Simulation summary

UOs2Si2 in I4/mmm / DFT (r2SCAN) / resistivity times mean free path along worst axis: 24.8 ×10⁻¹⁶ Ω m²
Ti₅Co₂Pd₁₃ in P4/m / DFT (r2SCAN) / bulk modulus: 192 GPa
P43212 ZnP2(001) on Fm-3m Ar(100) / r2SCAN+rVV10 with HSE06 band edges / valence offset (film less substrate): 5.62 eV / conduction offset (film less substrate): -2.66 eV
glassy ZnO-GeO₂-WO₃-Al₂O₃ (25.6 mol% GeO₂, 20.5 mol% WO₃ and 2.6 mol% Al₂O₃, balance ZnO) / r2SCAN+rVV10 (remark: a learned potential made the glass) / Cahill-Pohl minimum thermal conductivity at 300 K: 0.77 W/(m K) / Cahill-Pohl minimum thermal conductivity at high temperature: 0.83 W/(m K) / longitudinal speed of sound: 4.06 km/s / transverse speed of sound: 2.17 km/s
CuInZrSeS₂ in Cmcm / r2SCAN+SOC (remark: The undoped crystal's own electrons and holes change the coefficient by 10 μV/K or more up to 10¹⁸ per cm³ at 600 K and up to 10¹⁹ at 900 K, and the second set's often at heavier doping and lower temperature too. Those values hang on the gap, and on giving electrons and holes the same relaxation time. r2SCAN usually makes a gap too narrow) / undoped Seebeck coefficient (c, 300 K): 684 μV/K / undoped Seebeck coefficient (c, 600 K): 407 μV/K / undoped Seebeck coefficient (c, 900 K): 288 μV/K
MgCdTe₂ in Pmc2₁, Cd_Te, site 2a at 0 0.16 0.63 / r2SCAN+rVV10 with HSE06 band edges / zero phonon line (hole capture at charge 0): 1.26 eV / relaxation energy (hole capture at charge 0): 0.63 eV / mean phonon energy (hole capture at charge 0): 13 meV / classical barrier to nonradiative capture (hole capture at charge 0): 0.16 eV / emission peak if radiative (hole capture at charge 0): 0.63 eV / emission width at 300 K (hole capture at charge 0): 0.43 eV
YCo₂Si₂ in I4/mmm, on the lattice of CaCo2Si2 / DFT (PBEsol) / calculated band gap: 0.00 eV
LiCrP2O7 in P21 / r2SCAN+U / bulk modulus: 77 GPa
Ti₂Pd₃ in C2/m / DFT (r2SCAN) / electron-phonon coupling constant λ: 0.717 / electrons' mean free path at 300 K: 2.177 nm
CoIr3 in Pmm2 / DFT (r2SCAN) / mean Bader basin volume (Co): 9.7 Å³ / mean Bader basin volume (Ir): 14.9 Å³
NiZnGa₄ in I4/mcm / DFT (r2SCAN) / shear modulus: 39.5 GPa / Young's modulus: 104 GPa / Poisson ratio: 0.32 / density: 7.31 g/cm³ / hydrostatic bulk modulus: 96.2 GPa / universal anisotropy index: 0.55
YRu2Ga2B in P4/mmm / DFT (r2SCAN) / resistivity times mean free path along worst axis: 26.2 ×10⁻¹⁶ Ω m²
BaCu₃In₂ in Cmcm / DFT (r2SCAN) / absorption of a small sphere in water (400 to 700 nm): 20 μm²/μm³ / absorption of a small sphere in water (700 to 1350 nm): 4.7 μm²/μm³
V₅Mn in Imma / DFT (r2SCAN) / states at the Fermi level per eV per atom of its element (V 3d): 1.00 / states at the Fermi level per eV per atom of its element (Mn 3d): 0.50
SrGa₂B₂O₇ in Cmcm, conduction electrons / r2SCAN+SOC / highest power factor over relaxation time (300 K): 2.7 ×10¹⁰ W/(m K² s) / highest power factor over relaxation time (600 K): 7.6 ×10¹⁰ W/(m K² s) / highest power factor over relaxation time (900 K): 14 ×10¹⁰ W/(m K² s)
La₂SnS₅ in Pbam, valence-band holes / r2SCAN+SOC (remark: The undoped crystal's own electrons and holes change the coefficient by 10 μV/K or more up to 10¹⁸ per cm³ at 300 K, up to 10¹⁹ at 600 K and up to 10²⁰ at 900 K, and the second set's often at heavier doping and lower temperature too. Those values, of which some even have their sign reversed, hang on the gap, and on giving electrons and holes the same relaxation time. r2SCAN usually makes a gap too narrow. HSE06 gives these bands a gap of 0.60 eV) / highest power factor over relaxation time (300 K): 8.1 ×10¹⁰ W/(m K² s) / highest power factor over relaxation time (600 K): 19 ×10¹⁰ W/(m K² s) / highest power factor over relaxation time (900 K): 28 ×10¹⁰ W/(m K² s)